Computed values

Within r²SCAN+rVV10, monoclinic Ag8Pt23Ge5 (#5) is found to have a conventional cell volume of 1115 Å³, a number of atoms in the cell of 72 and a volume per atom of 15.49 Å³. Within DFT-r2SCAN, tetragonal IrCaBaH5 (#99) is found to have a conventional cell volume (16 atoms) of 222.7 Å³ and a volume per atom of 13.92 Å³. monoclinic Ga2Zr6C (#14) was studied in DFT-r2SCAN, where its conventional cell volume equals 356.8 Å³, its number of formula units Z equals 2 and its volume per atom equals 19.82 Å³. Within r²SCAN+D3(BJ), monoclinic Sn3Ti2S4Se6 (#8) is found to have a conventional cell volume of 705.6 Å³ and a number of formula units Z of 2. cubic PtPbTe (#198) was studied in DFT-r2SCAN, where its conventional cell volume (Z = 4) equals 297.0 Å³. Within DFT-HSE06, rhombohedral SnPb4S4Se (#166) is found to have a conventional cell volume (hexagonal axes) of 801.5 Å³ and a number of formula units Z of 3. Within PBE+D3, cubic Al3SrLiP4 (#215) is found to have a conventional cell volume (9 atoms) of 201.9 Å³. Within r²SCAN+rVV10, Rb3KAg2P2 (Pm) is found to have a conventional cell volume of 237.4 Å³, a number of atoms in the cell of 8 and a volume per atom of 29.67 Å³. cubic ZnSe was studied in DFT-PBEsol, where its conventional cell volume equals 178.4 Å³ and its number of atoms in the cell equals 8. tetragonal MnZr2 (#139) was studied in DFT-r2SCAN, where its conventional cell volume (Z = 2) equals 110.3 Å³. rhombohedral CoFe (#166) was studied in DFT-PBEsol, where its conventional cell volume (hexagonal axes, 6 atoms) equals 65.00 Å³ and its volume per atom equals 10.83 Å³. Within r²SCAN+rVV10, Ga2Se3 (P3m1) is found to have a conventional cell volume of 116.9 Å³, a number of atoms in the cell of 5 and a volume per atom of 23.38 Å³. Within DFT-r2SCAN, hexagonal PtW8Ta8C8N7 (#187) is found to have a conventional cell volume (32 atoms) of 350.4 Å³. rhombohedral SnZnRu2Sc4 (#166) was studied in DFT-r2SCAN, where its conventional cell volume (hexagonal axes, Z = 3) equals 434.9 Å³ and its volume per atom equals 18.12 Å³. cubic ordered Mg0.75Zn0.25O (#215) was studied in DFT-PBEsol, where its conventional cell volume equals 95.08 Å³, its number of atoms in the cell equals 8 and its volume per atom equals 11.88 Å³. triclinic PbBi5O19N4F (#1) was studied in optB86b-vdW, where its conventional cell volume (30 atoms) equals 389.4 Å³.